Simulation summary

With r²SCAN, we obtain for trigonal Rb₃CdNp₂O₉ in P3̄m1, no. 164 an E_hull of 39 meV per atom, an atomization energy per atom of 4.96 eV/atom, a calculated density of 6.91 g/cc and a ΔEf with SOC of -2.489 eV/atom.
Calculations on triclinic C₁₁H₈BrN₃O in P1̄, no. 2 with r2SCAN+rVV10 yield an E_hull of 286 meV per atom, an atomization energy per atom of 5.15 eV/atom and a calculated density of 1.87 g/cc.
Calculations on monoclinic RbCr(C₂O₄)₂·2H₂O in C2/m, no. 12 with r2SCAN+U yield an E_hull of 46 meV per atom and a calculated density of 2.37 g/cc.
Calculations on trigonal TlCaPuBr₆ in P3̄1c, no. 163 with r2SCAN+U yield an E_hull of 17 meV per atom and a calculated density of 4.67 g/cc.
With r²SCAN, we obtain for orthorhombic CuCdPdO₄ in Imma, no. 74 an E_hull of 35 meV per atom, an atomization energy per atom of 3.73 eV/atom and a calculated density of 6.82 g/cc.
With r2SCAN+rVV10, we obtain for orthorhombic Na₂SrCl₄ in Cmcm, no. 63 an E_hull of 29 meV per atom, an atomization energy per atom of 3.81 eV/atom and a calculated density of 2.70 g/cc.
Calculations on cubic FrZnF₃ in Pm3̄m, no. 221 with r²SCAN yield an E_hull of 80 meV per atom, a calculated density of 7.34 g/cc and a ΔEf with SOC of -2.667 eV/atom.
With r²SCAN, we obtain for orthorhombic SrZnOSe in Cmc2₁, no. 36 an E_hull of 21 meV per atom, an atomization energy per atom of 4.14 eV/atom and a calculated density of 4.90 g/cc.
Calculations on orthorhombic Na₂Hg₃S₄ in Pbca, no. 61 with r²SCAN yield an E_hull of 0.0 meV per atom, an atomization energy per atom of 2.33 eV/atom, a calculated density of 5.96 g/cc and a ΔEf with SOC of -0.635 eV/atom.
With r²SCAN, we obtain for Sr3Ru2O9 in P-1 an E_hull of 19 meV per atom, an atomization energy per atom of 5.11 eV/atom and a calculated density of 5.19 g/cc.
With r²SCAN, we obtain for tetragonal SrLaON in P4/mmm, no. 123 an E_hull of 41 meV per atom, an atomization energy per atom of 5.55 eV/atom and a calculated density of 5.93 g/cc.
With r2SCAN+rVV10, we obtain for C14H14S2 in P21 an E_hull of 123 meV per atom, an atomization energy per atom of 4.92 eV/atom and a calculated density of 1.35 g/cc.